- Ni4Be2Al3 [I4/mmm, No. 139]: DFT-PBE total spin moment per formula unit 0.00 μB
- YCr2Ge2 [I4/mmm, No. 139]: mBEEF total magnetic moment 0.00 μB/formula unit
- Sc2SiI2 [R-3m, No. 166]: HSE06+D3 M_tot per f.u. 0.00 Bohr magnetons
- MnZn [Pm-3m]: WC (remark: other calculations of this phase find no net moment) net magnetic moment 2.80 μB/formula unit
- Ac5Rh2O12 [C2/m, No. 12]: DFT-r2SCAN (remark: the magnetic order is undecided) total spin moment per formula unit 3.00 μB
- NiMo2O6 [Pbcn, No. 60]: DFT-HSE06 total magnetic moment per formula unit 0.00 μB
- V9Hg2B16 [R-3m, No. 166]: DFT-r2SCAN magnetic moment 0.00 μB per formula unit
- chalcopyrite CuBSe2: rev-vdW-DF2 magnetic moment per formula unit 0.00 μB
- K4ZrTe4 [P42/nmc]: r2SCAN+rVV10 total spin moment 0.00 μB/formula unit
- GaGe2AsH2Cl2 [P3m1, No. 156]: r2SCAN+rVV10 net magnetic moment 0.00 μB per formula unit
- Pd4Ni5 [I4/mmm]: DFT-HSE06 total spin moment 5.21 μB/formula unit
- MnSe [P63/mmc]: WC (remark: not the ground state) total spin moment 3.93 μB/formula unit
- Mg19Zn21Al4Si40P84 [C2]: LAK net moment per formula unit 0.00 μB
- umangite (Cu3Se2): DFT-r2SCAN (remark: the magnetic order is undecided) total spin moment 0.55 μB per formula unit
- CoAg3 [Pmmm]: DFT-r2SCAN (remark: another spin order may be lower) M_tot per f.u. 1.99 Bohr magnetons
- Ni5Pt6Zn [Cmmm, No. 65]: DFT-r2SCAN magnetic moment 6.50 μB/formula unit
- Co3Sb4O6F6 [I-43m, No. 217]: PBE+U (remark: other calculations of this phase find no net moment) total magnetic moment 3.00 μB/formula unit
- NiZrSnO6 [P6322, No. 182]: r2SCAN+U+rVV10 total magnetic moment 0.00 μB per formula unit
- ZnGeF4 [I-4, No. 82]: DFT-r2SCAN magnetic moment per formula unit 0.00 μB
- CaSi2O2(OH)6 [P1, No. 1]: r2SCAN+rVV10 total spin moment 0.00 μB/formula unit
- Mn6OsPtN2 [P4/mmm, No. 123]: LAK (remark: doubtful; another spin order may be lower) net magnetic moment 19.15 μB/formula unit
- Ag3InGa2Se6 [I-4, No. 82]: HSE06+D3 total magnetic moment 0.00 μB/formula unit
- SrYTiB2O7 [R3, No. 146]: DFT-PBEsol (remark: another spin order may be lower) net moment per formula unit 0.98 μB
- Cr5Te6Se2 [C2/m, No. 12]: DFT-r2SCAN total spin moment 14.39 μB/formula unit
- Nd2Re3Si5 [P4/mnc]: DFT-r2SCAN (remark: 4f moments left out) magnetic moment 0.00 μB per formula unit
- Fe4Co4CN [P4/mmm, No. 123]: DFT-PBEsol (remark: another spin order may be lower) total magnetic moment 12.96 μB per formula unit
- TaWC2 [P-6m2, No. 187]: DFT-r2SCAN (remark: the magnetic order is undecided) total magnetic moment 0.4 μB/formula unit
- Tl2CaTe2 [R-3m]: r2SCAN+rVV10 M_tot per f.u. 0.00 Bohr magnetons
- Sr2TaO3N [Immm, No. 71]: DFT-HSE06 magnetic moment 0.00 μB per formula unit
- VO2 [Pnma, No. 62]: DFT-PBE total spin moment per formula unit 1.00 μB
- Li2Mg6Al [Fmmm, No. 69]: DFT-r2SCAN net moment per formula unit 0.00 μB
- BaV8O20 [P2]: r2SCAN+U net moment 0.00 μB/formula unit